Computed values

GeSn8C (space group R3m) was studied in DFT-r2SCAN, where its cell volume V (hexagonal axes) equals 905.1 Å³ and its number of formula units Z equals 3.

Within WC, ScAl (space group Fd-3m) is found to have a unit cell volume (16 atoms) of 303.4 Å³.

Zn3MnVN4 (space group P-421m) was studied in DFT-r2SCAN, where its unit-cell volume equals 849.6 Å³ and its number of atoms in the cell equals 72.

Fe14CoSi (space group Cmmm) was studied in DFT-r2SCAN, where its volume of the unit cell (Z = 2) equals 370.9 Å³ and its volume per atom equals 11.59 Å³.